monoclinic Na3Bi2NpSe6 in C2/m
functional: r2SCAN+rVV10
largest sphere-integrated spin magnetic moment: 3.74 μB

Zr3Fe5P4 in Pm
functional: r²SCAN
largest sphere-integrated spin magnetic moment: 2.88 μB

Y3Fe4Ge4 in C2/m
functional: r²SCAN
largest sphere-integrated spin magnetic moment: 2.77 μB

monoclinic Sr2AcUS6 in P2_1/c
functional: r2SCAN+rVV10
largest sphere-integrated spin magnetic moment: 1.18 μB
energy of the most stable non-altermagnetic spin configuration with respect to the most stable altermagnetic one: -1.2 meV per magnetic atom

rhombohedral YMnNi2 in R-3m
functional: r²SCAN
largest sphere-integrated spin magnetic moment: 3.51 μB

tetragonal Fe5Si3 in I4/mcm
functional: r²SCAN
largest sphere-integrated spin magnetic moment: 2.26 μB
energy of the most stable non-altermagnetic spin configuration with respect to the most stable altermagnetic one: -235 meV per magnetic atom
observed: Fe5Si3 (D8_8 (Mn5Si3 type), P63/mcm): ordered moment 1.55 μB (for Fe, 0 K, 6g site)

cubic U4RhGa12 in Im-3m
functional: r²SCAN
largest sphere-integrated spin magnetic moment: 2.30 μB
energy of the most stable non-altermagnetic spin configuration with respect to the most stable altermagnetic one: -22 meV per magnetic atom

monoclinic chromic sulfate in P2_1/c
functional: r2SCAN+U
largest sphere-integrated spin magnetic moment: 2.43 μB
energy of the most stable non-altermagnetic spin configuration with respect to the most stable altermagnetic one: -1.1 meV per magnetic atom

Ta6Co16Ge7 in Fm-3m
functional: r²SCAN
largest sphere-integrated spin magnetic moment: 1.28 μB
energy of the most stable non-altermagnetic spin configuration with respect to the most stable altermagnetic one: -52 meV per magnetic atom

rhombohedral Nb2CrCo3 in R-3m
functional: r²SCAN
largest sphere-integrated spin magnetic moment: 1.60 μB

CrMn2Pt9 in P4/mmm
functional: r²SCAN
largest sphere-integrated spin magnetic moment: 4.10 μB

tetragonal Cr2RhPt in I-4m2
functional: r²SCAN
largest sphere-integrated spin magnetic moment: 2.92 μB

tetragonal BaFeRuP2 in I-4m2
functional: r²SCAN
largest sphere-integrated spin magnetic moment: 2.21 μB

tetragonal Mg6ZnVO8 in P4/mmm
functional: r2SCAN+U
largest sphere-integrated spin magnetic moment: 2.21 μB

monoclinic FeSb3(PO4)4 in Pm
functional: r2SCAN+U
largest sphere-integrated spin magnetic moment: 3.91 μB

rhombohedral CrSbS2 in R-3m
functional: r²SCAN
largest sphere-integrated spin magnetic moment: 2.71 μB